Calculated properties

Within r2SCAN meta-GGA, Br3 Li1 Pb1 [Cmcm, No. 63] is found to have a unit cell volume (20 atoms) of 533.8 Å³ and a volume per atom of 26.69 Å³.

Rh2 Si1 Ti1 [Fmmm, No. 69] was studied in OFR2, where its unit cell volume (Z = 4) equals 215.8 Å³.

Cu1 F6 Fe1 [R32, No. 155] was studied in r2SCAN+U, where its unit cell volume (hexagonal axes, 48 atoms) equals 569.3 Å³.

Ag1 Cd6 Sn1 [P4/mmm, No. 123] was studied in r2SCAN meta-GGA, where its unit cell volume (Z = 1) equals 173.9 Å³.

Gd1 Li1 Pt1 Sn1 [F4̄3m, No. 216] was studied in r2SCAN meta-GGA, where its unit cell volume (16 atoms) equals 306.6 Å³ and its volume per atom equals 19.16 Å³.

Within DFT-LDA, Ga1 In1 S1 Te1 [P3m1, No. 156] is found to have a unit cell volume (4 atoms) of 107.5 Å³.

Within r2SCAN meta-GGA, MoNi2Cu [P4/mmm] is found to have a unit cell volume of 47.85 Å³ and a number of formula units Z of 1.

Within DFT (PBEsol), Au1 Bi1 Ce1 O6 Sr1 [Pm, No. 6] is found to have a unit cell volume (10 atoms) of 146.0 Å³.

Within r2SCAN meta-GGA, Ce1 In3 [Pm3̄m, No. 221] is found to have a unit cell volume (Z = 1) of 103.9 Å³ and a volume per atom of 25.97 Å³.

Within HSE12+SOC, Sc2 Si1 [P6₃/mmc, No. 194] is found to have a unit cell volume of 113.5 Å³ and a number of formula units Z of 2.

stannite Cu2HgGeTe4 [I-42m] was studied in DFT-LDA, where its unit cell volume (Z = 2) equals 442.4 Å³ and its volume per atom equals 27.65 Å³.

Within r2SCAN meta-GGA, C4 N3 Sc5 Ta2 [R3̄m, No. 166] is found to have a unit cell volume (hexagonal axes, Z = 3) of 485.9 Å³.

Al5 Cu3 [Amm2, No. 38] was studied in r2SCAN+SOC, where its unit cell volume equals 224.7 Å³ and its number of formula units Z equals 2.

Within r2SCAN+rVV10, Zn4SiGeO8 [F-43m] is found to have a unit cell volume of 554.7 Å³ and a number of formula units Z of 4.

Within r2SCAN meta-GGA, Cu1 Ir1 La2 Mg4 [Amm2, No. 38] is found to have a unit cell volume of 369.1 Å³, a number of atoms in the cell of 16 and a volume per atom of 23.07 Å³.

Ni5AuSn6 [R-3] was studied in PET-OMat-S (machine-learned potential), where its unit cell volume (hexagonal axes) equals 662.5 Å³ and its number of formula units Z equals 3.

Within DFT (PBEsol), Nb1 P1 [I4₁md, No. 109] is found to have a unit cell volume of 124.4 Å³ and a number of atoms in the cell of 8.

S1 Se4 Sn7 Te2 [R3̄m, No. 166] was studied in MACE-MPA-0 (machine-learned potential), where its unit cell volume (hexagonal axes, Z = 3) equals 1203 Å³.

Within HSE06 hybrid DFT, Be4SO3 [Amm2] is found to have a unit cell volume of 141.2 Å³ and a number of formula units Z of 2.

Within PET-MAD-S 1.6 (machine-learned potential), Se3 Sn4 Te1 [Pmmm, No. 47] is found to have a unit cell volume of 229.9 Å³ and a number of atoms in the cell of 8.

Within PET-OMat-S (machine-learned potential), KRhTe2 [C2/m] is found to have a unit cell volume of 230.6 Å³, a number of atoms in the cell of 8 and a volume per atom of 28.82 Å³.

Within r2SCAN meta-GGA, Au1 Co3 Cu4 Ru1 [Imm2, No. 44] is found to have a unit cell volume (18 atoms) of 223.7 Å³ and a volume per atom of 12.43 Å³.

Within r2SCAN meta-GGA, Ni2 Pt1 Se4 [P1̄, No. 2] is found to have a unit cell volume (Z = 1) of 128.2 Å³.

Within r2SCAN meta-GGA, V14Si5O24 [P-3m1] is found to have a unit cell volume (43 atoms) of 430.4 Å³.

Al2 Au4 Sc1 Ti1 [P4/mmm, No. 123] was studied in r2SCAN meta-GGA, where its unit cell volume equals 136.0 Å³, its number of atoms in the cell equals 8 and its volume per atom equals 17.00 Å³.

Within DFT (PBEsol), F2 Ga1 O6 Sc1 Se2 [Pm, No. 6] is found to have a unit cell volume (12 atoms) of 161.6 Å³.

Within r2SCAN meta-GGA, Be1 Mo2 N4 [P6₃/mmc, No. 194] is found to have a unit cell volume of 285.9 Å³, a number of formula units Z of 4 and a volume per atom of 10.21 Å³.

Cu1 I2 O6 [P2₁, No. 4] was studied in r2SCAN+U+rVV10, where its unit cell volume (18 atoms) equals 253.1 Å³.

Within DFT (PBEsol), Y4NiPd3As4 [Pm] is found to have a unit cell volume (Z = 1) of 218.3 Å³.

BaFeO3 [P63/mmc] was studied in PET-OMat-S (machine-learned potential), where its unit cell volume equals 139.8 Å³ and its number of atoms in the cell equals 10.

Within r2SCAN meta-GGA, Hg1 Ra1 S1 Te1 [Cmc2₁, No. 36] is found to have a unit cell volume of 543.4 Å³ and a number of formula units Z of 4.

Within DFT-LDA, Co2 W1 [P3̄m1, No. 164] is found to have a unit cell volume (Z = 1) of 35.16 Å³.